First-principles data

formula	symmetry	method	double refraction	refractive index (RI)	experiment
orthorhombic barium orthosilicate	-	r²SCAN, of the electrons alone, at long wavelengths	0.029	1.829	refractive index = 1.81 (at 589 nm, least principal value)
K2W2O7 (potassium ditungstate)	#14	r²SCANh, of the electrons alone, at long wavelengths	0.232	1.904	-
hübnerite (manganese(II) tungstate)	-	HSE06, on the structure from r²SCAN+U, of the electrons alone, at long wavelengths	0.144	2.171	size of the birefringence = 0.13 (hübnerite, single crystal, at 589 nm), refractive index = 2.22 (huebnerite, at 589 nm)
yavapaiite-type BaGe(PO4)2	-	r²SCAN0, of the electrons alone, at long wavelengths	0.028	1.628	-
Na3Ag2AuS3	#70	r²SCANh, of the electrons alone, at long wavelengths	0.102	2.128	-
CsMgP	#129	HSEsol, of the electrons alone, at long wavelengths	0.215	2.427	-
Ti3Ge7O20	#65	r²SCAN, of the electrons alone, at long wavelengths	0.163	2.211	-
brannerite-type MgV2O6	C2/m	r²SCAN, of the electrons alone, at long wavelengths	0.381	2.162	-
LiCuTiO3	#161	HSE06, of the electrons alone, at long wavelengths	0.126	2.326	-
MgTeO4	P2/c	HSE06, of the electrons alone, at long wavelengths	0.145	1.846	-